Crystal & Symmetry & Case & Method & Result \\
\hline
hexagonal MgNi6As3P & P-6m2, No. 187 & - & r2SCAN & occupation n_3d per Ni atom 8.9; occupied Ni 3d band centre relative to E_F -2.42 eV; occupation n_4s per As atom 1.7; occupied As 4s band centre relative to E_F -12.30 eV; occupation n_4p per As atom 3.9; occupied As 4p band centre relative to E_F -4.87 eV \\
Mn2Ga2Se5 & - & sheet, two layers, parallel, Se over Ga & BEEF-vdW & net spin moment 1.08 μ_B/atom \\
rhombohedral LaAgZn2 & R3m, No. 160 & - & vdW-DF-C09 & formation energy -0.21 eV/atom \\
GaSnF4 & C2/m & - & r2SCAN+SOC & spin splitting ΔE_VB 0.00 meV; valence-band spin-splitting coefficient α 0.00 eV Å; energy separation of the spin-split conduction bands 0.00 meV; conduction band spin splitting parameter α_c 0.00 eV Å \\